Fe6Co3Ni3Pt2 (No. 38) by EV93 (remark: another spin order may be lower) -> total magnetic moment 24.55 μB per formula unit
LuScVFe3 (No. 36) by DFT (r2SCAN) -> net magnetic moment 2.8 μB/formula unit